{"compound": "AsTeSe2", "space_group": "No. 1", "method": "r²SCAN+SOC", "remark": "The undoped crystal's own electrons and holes change the coefficient by 10 μV/K or more up to 10¹⁸ per cm³ at 900 K, and the second set's often at heavier doping and lower temperature too. Those values hang on the gap, and on giving electrons and holes the same relaxation time. r2SCAN usually makes a gap too narrow. HSE06 gives these bands a gap of 1.35 eV", "undoped Seebeck coefficient (600 K) [μV/K]": -138, "undoped Seebeck coefficient (900 K) [μV/K]": -137}
{"compound": "InCr3Te3", "space_group": "P63/m", "method": "r²SCAN", "largest spin moment within a sphere [μB]": 3.47}
{"compound": "ZrGe2O6", "space_group": "No. 162", "system": "temp. 300 K", "method": "r²SCAN", "lattice thermal conductivity (a) [W/(m K)]": 18, "lattice thermal conductivity (b) [W/(m K)]": 18, "lattice thermal conductivity (c) [W/(m K)]": 16}
{"compound": "Ga3NPSb", "space_group": "No. 156", "system": "at 6 GPa", "method": "HSEsol", "calculated band gap [eV]": 0.00}
{"compound": "Ru5FeTi4", "space_group": "No. 123", "method": "r²SCAN", "magnetic moment [μB per atom]": 0.00}
{"compound": "Hf6NiAl2", "space_group": "P-62m", "method": "r²SCAN", "shear modulus [GPa]": 75, "Young's modulus [GPa]": 187}
{"compound": "VPS4", "space_group": "No. 12", "method": "r²SCAN+rVV10", "Neel temperature [K]": 30, "mean field temperature [K]": 86, "Curie Weiss temperature [K]": -104, "magnon bandwidth [meV]": 20, "fastest magnon speed [km/s]": 11, "slowest magnon speed [km/s]": 3.3}
{"compound": "ScCuBaTeSe2", "space_group": "No. 63", "method": "r²SCAN", "r2SCAN gap without the coupling [eV]": 0.60}
{"compound": "W2CuDyO8", "space_group": "No. 2", "method": "r²SCAN", "distance to the next valence band [eV]": 0.59}
{"compound": "Bi2MnZr6", "space_group": "No. 189", "system": "double counting: following, kelvin: 600", "method": "r²SCAN+DMFT at 600 K", "magnetic ions' share of the states at the poorer edge of the gap by DMFT, taken as 0 if there is no gap or a wide band sets it [%]": 0.00}
{"compound": "VHf6C7", "space_group": "No. 12", "system": "neutral Hf vacancy (Vac_Hf) (site 3 of 3), 42-site supercell, all Δμ = 0 relative to the elemental phases", "method": "PBEsol", "formation energy [eV]": 8.48}
{"compound": "HfNiSi", "space_group": "Pnma", "system": "holes", "method": "HSE06+SOC", "Seebeck coefficient at 300 K (doping 1e+18 per cm³) [μV/K]": -30, "Seebeck coefficient at 300 K (doping 1e+19 per cm³) [μV/K]": -30, "Seebeck coefficient at 300 K (doping 1e+20 per cm³) [μV/K]": -22, "Seebeck coefficient at 300 K (doping 1e+21 per cm³) [μV/K]": 28}